| compound | symmetry | method | volume of the conventional unit cell (2 atoms) [Å³] |
|---|---|---|---|
| tantalum (Ta) | #229 | PBEsol | 35.26 |